Computed values

Crystal & Symmetry & Functional & Net magnetic moment [μB/formula unit] \\
\hline
MgCd3Sb2As6 & P1 & r2SCAN+rVV10 & 0.00 \\